* rhombohedral YFO [R3̄c]: r²SCAN+U E_hull 74 meV per atom, theoretical density 5.65 g/cm3 [experimental value: YFeO3 (perovskite, Pnma): density = 5.667 g/cm³ (from unit-cell volume)]
* tetragonal manganese selenogallate [P4̄2m], (110) surface, top layer half a layer of MnSe₂, then Se: r²SCAN+rVV10 displacement of surface manganese atoms away from the middle of the slab -0.33 Å, displacement of surface selenium atoms away from the middle of the slab -0.02 Å
* monoclinic hafnium(IV) oxide [P2₁/c], carbon substitutional on oxygen: HSE06 total magnetic moment in charge state +4 0 Bohr magnetons, total magnetic moment in charge state +3 1 Bohr magnetons, total magnetic moment in charge state +1 1 Bohr magnetons, total magnetic moment in charge state -2 0 Bohr magnetons
* L12 CoPt₃: r2SCAN formation energy per atom -0.13 eV per atom
* Cs4La3PuTe8 [R-3m]: r²SCAN+rVV10 Nv at 300 K 9.1e+19 cm⁻³, ΔE to next VB (same spin) 0.00 eV, energy distance to the opposite-spin VBM 0.40 eV
* orthorhombic HfSnPb [Amm2], 1:1 superlattice: PBEsol formation energy per atom -0.11 eV per atom
* monoclinic Mg₂PbZnTe₄ [Pm], +1.5% uniaxial strain parallel to [100]: r2SCAN median optical transition energy 4.380 eV, E(ε) − E(0) 0.714 meV per atom, stress along the uniaxial loading direction (positive for tension) 0.463 GPa
* rhombohedral Ag₃Zn₂Al₆ [R3̄m]: r2SCAN intensity reflection coefficient at 450 nm 81 %, intensity reflection coefficient at 550 nm 81 %, intensity reflection coefficient at 633 nm 83 %, intensity reflection coefficient at 650 nm 84 %
* rhombohedral Ni₃Rh₂ [R3̄m]: r2SCAN spontaneous magnetization 0.74 T, degree of spin polarisation at the Fermi energy -60 %
* trigonal LiBe₂NOF₆ [P3₁21]: r²SCAN+D3 shear modulus 11 GPa, Young's modulus (Y) 28 GPa
* monoclinic Y₂Co₂In₂C [C2/m]: r2SCAN partial DOS of Y 4d states at EF per eV and Y atom 0.53, partial DOS of Co 3d states at EF per eV and Co atom 0.61, partial DOS of In 5s states at EF per eV and In atom 0.027, partial DOS of In 5p states at EF per eV and In atom 0.31, partial DOS of C 2p states at EF per eV and C atom 0.15
* tetragonal strontium hydride fluoride [P4/nmm], (100) surface, 14.3-Å-thick slab: LAK surface ionization energy 4.24 eV
* orthorhombic OsOBrCl [Imm2]: r²SCAN+rVV10 average volume of osmium atoms by Bader partitioning 13.9 Å^3, average volume of oxygen atoms by Bader partitioning 12.4 Å^3, average volume of bromine atoms by Bader partitioning 27.5 Å^3, average volume of chlorine atoms by Bader partitioning 24.1 Å^3
* Rb3Tm3ThTe8 [R-3m]: HSE06 (remark: 4f levels left out) calculated lowest direct bandgap 1.91 eV, calculated Eg (with SOC) 1.62 eV, calculated minimum direct band gap with spin-orbit coupling 1.62 eV
* Mo5P4 [I4/m]: r2SCAN real dielectric function ε1(633 nm) 11, dielectric loss factor ε″ at 633 nm wavelength 24
* Rb3VO(CO3)(O2)2 [Cm], electrons: HSE06 + spin-orbit coupling (remark: The electrons are so heavy that they may hop rather than move in bands, which the calculation assumes) Seebeck coefficient (1e+18 cm⁻³ doping, 600 K) -760 μV K⁻¹, Seebeck coefficient (1e+19 cm⁻³ doping, 600 K) -562 μV K⁻¹, Seebeck coefficient (1e+20 cm⁻³ doping, 600 K) -363 μV K⁻¹, Seebeck coefficient (1e+21 cm⁻³ doping, 600 K) -160 μV K⁻¹